We ran HSE06+TS (on r2SCAN+rVV10's structures) on Sn₃S₄ (C2/m) (scheme: MBD-FI, parts: layers) and found that its exfoliation energy in HSE06+TS is 27.6 meV/Å².